Computed values

Calculations on an isolated P impurity in hafnium manganese germanide HfMn<sub>6</sub>Ge<sub>6</sub> (space group No. 191) with r2SCAN (remark: it replaces Ge) yield a heat of solution at saturation of 0.66 eV and a change of volume of -3.6 Å³ per solute atom.
With PBEsol, we obtain for the Ni-Al compound NiAl<sub>4</sub> (space group No. 166) a volume of 15 Å³ per atom.
Calculations on the lithium tin arsenide LiSnAs (space group No. 166) with SevenNet-0 (machine-learned potential) yield a lowest optical phonon at the zone centre (negative if imaginary) of 31.97 cm⁻¹.
With r2SCAN, we obtain for the Sr-Ni-Sn compound SrNiSn (space group No. 129) a permittivity at 633 nm (ε1) of -1.3 and a permittivity at 633 nm (ε2) of 12.
Calculations on the La-Ni-Zn-Al compound LaNi<sub>3</sub>ZnAl (space group No. 10) with r2SCAN yield a resistivity at 300 K of 24 μΩ cm.
With DD-RSH-CAM, we obtain for the point defect Al<sub>i</sub> in gallium aluminum oxide GaAl<sub>7</sub>O<sub>12</sub> (space group No. 148) (remark: further charges may be stable) an emission width at 300 K (hole capture at charge +2) of 1.05 eV.
With LDA, we obtain for the Ta-Sn compound Ta<sub>8</sub>Sn (space group No. 139) a computed band gap of 0.0 eV.
With r2SCAN+rVV10, we obtain for Be(10-11) on top of Lu<sub>2</sub>O<sub>3</sub>(110) (remark: this method failed a lab check: work of separation) a work of separation of 1.40 J/m².
Calculations on the niobium iron silicide Nb<sub>2</sub>FeSi<sub>2</sub> (space group No. 12) with r2SCAN yield a log moment slope with log volume of 6.00 and a hydrostatic bulk modulus of 190 GPa.
With PBEsol, we obtain for the Ti-Ni-Pd-Cu compound TiNi<sub>2</sub>Pd<sub>2</sub>Cu<sub>3</sub> (space group No. 99) (on the lattice of MnNi2Pd2Cu3) a computed band gap of 0.0 eV.
Calculations on MgMnP<sub>4</sub>O<sub>12</sub> (space group No. 15) (at 300 K) with r2SCAN+U yield a frequency below which heat is carried in 100 nm grains (50%) of 64 cm-1 and a frequency below which heat is carried in 100 nm grains (90%) of 295 cm-1.
Calculations on Fe3NiSi (space group C2/m) with r2SCAN yield a shear modulus of 78 GPa and a Young's modulus of 207 GPa.
Calculations on the lutetium iron silicide LuFe<sub>2</sub>Si<sub>2</sub> (space group No. 139) with r2SCAN yield a unscreened plasma energy of free electrons of 4.15 eV, a least unscreened plasma energy over polarisations of 3.62 eV, a lowest plasmon of 17.49 eV, a sunlight absorbed by an opaque piece of 47 %, a daylight through a 10 nm film of 31 % and a width of hyperbolic range of 0.00 eV.
With r2SCAN, we obtain for the titanium gallium silicide Ti<sub>8</sub>GaSi<sub>2</sub> (space group No. 12) a states at the Fermi level of 0.60 per eV per atom.
Calculations on CaRuPF (space group No. 129) with r2SCAN yield a shear modulus of 49 GPa and a Young's modulus of 127 GPa.
With PBEsol, we obtain for K2GeH6 (space group P-3m1) a hole mass (harmonic mean over directions) of 0.680 m_e, a shear modulus (Hill average) of 14.71 GPa, a Young's modulus (Hill average) of 35.80 GPa, an elastic constant C11 of 52.35 GPa and an elastic constant C12 of 12.59 GPa.
Calculations on Y2PdZn (space group P21/m) with r2SCAN yield a permittivity at 633 nm (ε1) of -7.8 and a permittivity at 633 nm (ε2) of 13.
Calculations on the beryllium copper aluminum selenide BeCuAlSe<sub>3</sub> (space group No. 8) with HSE06 yield a computed smallest direct gap of 2.438 eV.
With PBE+U, we obtain for the barium tantalum chromium oxide Ba<sub>3</sub>Ta<sub>2</sub>CrO<sub>9</sub> (space group No. 12) a net magnetic moment of 0.3 μB per atom.
Calculations on La2Mg3Ag2 (space group C2/m) with r2SCAN yield a states at the Fermi level per eV per atom of its element (La 5d) of 1.50, a states at the Fermi level per eV per atom of its element (La 4f) of 0.13 and a states at the Fermi level per eV per atom of its element (Ag 4d) of 0.046.
With r2SCAN+rVV10 with HSE06 band edges, we obtain for Mn on Ga's site in Ga4AlSb5 (space group R3m) (site 3a at 0 0 0.2) a unpaired electrons (charge 0) of 4 and a unpaired electrons (charge -1) of 5.
Calculations on n-type conduction in yttrium rhodium silicide YRh<sub>3</sub>Si<sub>2</sub> (space group No. 191) with r2SCAN with spin–orbit coupling (remark: The undoped crystal's own electrons and holes change the coefficient by 10 μV/K or more up to 10²¹ per cm³ at 300 K, up to 10²¹ at 600 K and up to 10²¹ at 900 K, and the second set's often at heavier doping and lower temperature too. Those values hang on the overlap, and on giving electrons and holes the same relaxation time. HSE06 gives these bands no gap) yield a Seebeck coefficient at 900 K (doping 1e+18 per cm³) of -7 μV/K, a Seebeck coefficient at 900 K (doping 1e+19 per cm³) of -7 μV/K, a Seebeck coefficient at 900 K (doping 1e+20 per cm³) of -7 μV/K and a Seebeck coefficient at 900 K (doping 1e+21 per cm³) of -9 μV/K.
Calculations on Mg2Ni (space group I4/mmm) with r2SCAN yield a site moments (Ni) of 0.40 μB.
Calculations on Sn3Te2I2 (space group C2/m) with r2SCAN yield a r2SCAN gap without the coupling of 0.80 eV.